DFT results

HfSc₄Y [No. 38], substitutional tantalum on the yttrium site, 1 in 6 by DFT (r2SCAN) → electronic DOS in a window of about ±0.4 eV centered on the Fermi energy 1.394 states/eV per atom
YScAl4 [F-43m] by hybrid DFT (HSE06) → electronic DOS in a window of about ±0.4 eV centered on the Fermi energy 0.436 states/eV per atom
Zr₃HfSeTe₇ [No. 6], neutral tellurium monovacancy (site 2 of 7), 24-atom cell by r²SCAN+D3(BJ) → electronic DOS in a window of about ±0.4 eV centered on the Fermi energy 0.391 states/eV per atom
La3GeS2 [Immm] by hybrid DFT (HSE06) → electronic DOS in a window of about ±0.4 eV centered on the Fermi energy 0.276 states/eV per atom
Cu₁₂NbTi₂ [No. 87] by v2-sregTM → electronic DOS in a window of about ±0.4 eV centered on the Fermi energy 0.574 states/eV per atom
CrMo₂W₂N₅ [No. 156], P3m1 order with 9% unlike pairs by DFT (PBEsol) → electronic DOS in a window of about ±0.4 eV centered on the Fermi energy 0.634 states/eV per atom
Al₂Cu₃Ag₂ [No. 12] by WC → electronic DOS in a window of about ±0.4 eV centered on the Fermi energy 0.256 states/eV per atom
Ga₃Co₆Fe [No. 11], -1.5% uniaxial strain along [100] by DFT (r2SCAN) → electronic DOS in a window of about ±0.4 eV centered on the Fermi energy 0.486 states/eV per atom, spin polarisation near the Fermi level -30.87 %, maximum local spin moment 3.051 μB, strain energy per atom 2.109 meV atom⁻¹, σ (uniaxial, tension positive) -3.944 GPa
V₂NbTa₃C₆ [No. 156], neutral carbon monovacancy (site 6 of 6), 48-atom cell by MS-PBEl → electronic DOS in a window of about ±0.4 eV centered on the Fermi energy 0.377 states/eV per atom
PtCoMnMg [No. 215] by hybrid DFT (HSE06) → electronic DOS in a window of about ±0.4 eV centered on the Fermi energy 0.406 states/eV per atom, spin polarisation near the Fermi level -39.48 %, maximum local spin moment 3.919 μB
Mg4Pd9AuP4 [Cm], close pair by HSEsol → electronic DOS in a window of about ±0.4 eV centered on the Fermi energy 0.191 states/eV per atom
W₄B₃C₃ [No. 38], 1 + 1 superlattice by hybrid DFT (HSE06) (remark: doubtful: the cells may differ in a second way, such as a distortion that only some of them made, so their differences needn't come from the stated change) → electronic DOS in a window of about ±0.4 eV centered on the Fermi energy 0.282 states/eV per atom